First-principles data

| Crystal | Space group | System | Method | Remark | Result |
|---|---|---|---|---|---|
| monoclinic hafnia | - | vacancy-H pair (V_Hf–H_i) | r2SCAN | the host may rearrange around v_Hf–H_i(0); the host may rearrange around v_Hf(-1) | Eb (> 0 is attractive) for V_Hf⁻¹ + H_i⁺¹ ⇌ (V_Hf–H_i)⁰ 1.70 eV |
| monoclinic zirconium dioxide | P2_1/c | Al-Ca pair (Al_Zr–Ca_Zr) | r2SCAN | the host may rearrange around Al_Zr–Ca_Zr(0); the host may rearrange around Ca_Zr(0) | Eb (> 0 is attractive) for Al_Zr⁰ + Ca_Zr⁰ ⇌ (Al_Zr–Ca_Zr)⁰ 1.08 eV |